DFT results

formula, space group, case, method, remark, surface energy σ [J m-2]
tetragonal Ca7ZrTi8N16(211) surface, P4mm, -, r2SCAN, -, 1.31
tetragonal ScZr4N4(001) surface, I4/m, 9.1 Å thin film, r2SCAN+SOC, doubtful: it includes the strain energy of another functional's geometry, 1.56
tetragonal Zn2SnGeAs4(100) surface, I-4, 14.4 Å thin film, r2SCAN+D3(BJ), -, 1.05
monoclinic GaMoO3(11-1) surface, C2/c, -, r2SCAN+U, -, 1.32
beta-tin(II) selenide(010) surface, -, -, r2SCAN+rVV10, -, 0.26
orthorhombic InSn2I5(001) surface, Cmcm, -, r2SCAN, -, 0.06
orthorhombic Ba2CaPd3O6(010) surface, Fmmm, "outermost layer half a plane of Ba, subsurface Ba", r2SCAN, -, 0.96
cubic Ti4WIr3(111) surface, Im-3m, -, r2SCAN, -, 2.70
monoclinic Hf15WO32(001) surface, Cm, -, r2SCAN, -, 1.25
hexagonal titanium arsenide(20-21) surface, P6_3/mmc, -, PBEsol, -, 1.39
Sc2NiAs, P21/m, "(001) surface, no spin", PBEsol, -, 1.38
monoclinic LiVO2(OH)2(10-1) surface, C2, -, r2SCAN+rVV10, -, 0.36
LaInAl, P-6m2, "(11-20) surface, 11.9 Å film", PBEsol, -, 1.12
LuNi4Cd, F-43m, "(100) surface, ending in half a plane of Lu over 2 Ni", r2SCAN, -, 2.02
orthorhombic Y2SeS2(010) surface, Immm, -, r2SCAN, -, 0.49
monoclinic In2SnSe4(001) surface, C2/m, "outermost layer half a plane of SnSe2, subsurface In", r2SCAN+rVV10, -, 0.42